crystal; symmetry; method; unit-cell volume [Å³]; number of formula units Z; volume per atom [Å³]
LaMgSi2; I4_1/amd; r2SCAN meta-GGA; 692.8; 8; 21.65